Computed values

PET-OMat-S (machine-learned potential) gives Ti₅Mn₄Cu [P4/mmm] a unit cell volume (10 atoms) of 135.5 Å³ and a volume per atom of 13.55 Å³. r2SCAN predicts that HfTiO₄ [P4̄m2] has a unit cell volume of 62.32 Å³ and a number of atoms in the cell of 6. HSE06 predicts that Mg₂PbZnS₄ [Pm] has a unit cell volume of 191.6 Å³ and a number of atoms in the cell of 8. PET-OMat-S (machine-learned potential) gives Ir₅Si [Cmmm] a unit cell volume of 170.4 Å³ and a number of atoms in the cell of 12. HSE06 gives ZrPdAuPb [F-43m] a unit cell volume (16 atoms) of 313.8 Å³. MEAM (force field) predicts that fcc Co has a unit cell volume of 44.23 Å³ and a number of atoms in the cell of 4. r2SCANh gives Ca₁₆La₇BeSb₈O₄₈ [P1] a unit cell volume (80 atoms) of 1101 Å³. r2SCAN gives Cu3SbSe4 [Amm2] a unit cell volume (16 atoms) of 348.2 Å³. r2SCAN predicts that KVCl6 [F-43m] has a unit cell volume (32 atoms) of 910.8 Å³. vdW-DF gives perovskite-type LaRh₃B a unit cell volume (5 atoms) of 81.97 Å³. PBE predicts that K₂AgAlCl₆ [Fm3̄m] has a unit cell volume of 1044 Å³ and a number of atoms in the cell of 40. r2SCAN gives Zr₄Os₂N [Fd3̄m] a unit cell volume of 1902 Å³ and a number of formula units Z of 16. PET-OMat-S (machine-learned potential) gives CuGeAsTe [R3m] a unit cell volume (hexagonal axes, Z = 3) of 304.6 Å³. r2SCAN gives YLuGe₂O₇ [C2] a unit cell volume of 304.9 Å³ and a number of atoms in the cell of 22. PBEsol gives Eu₂ZnGe₂OS₆ [P4̄2₁m] a unit cell volume (Z = 2) of 517.7 Å³. r2SCAN gives Cd₃Sn₂ZnO₆ [C2] a unit cell volume of 403.2 Å³, a number of formula units Z of 2 and a volume per atom of 16.80 Å³.